Calculated properties

r2SCAN run on LaMgCu2Ga2 in P-3m1 finished: ε2 at 0.5 eV excluding the intraband (Drude) term = 50, ε2 at 0.75 eV excluding the intraband (Drude) term = 50, ε2 at 1 eV excluding the intraband (Drude) term = 31, ε2 at 1.25 eV excluding the intraband (Drude) term = 21, ε2 at 1.5 eV excluding the intraband (Drude) term = 18, ε2 at 2 eV excluding the intraband (Drude) term = 12
r2SCAN run on BaPtAgSn2 in P4/nmm finished: ε2 at 3 eV excluding the intraband (Drude) term = 5.9, ε2 at 5 eV excluding the intraband (Drude) term = 6.9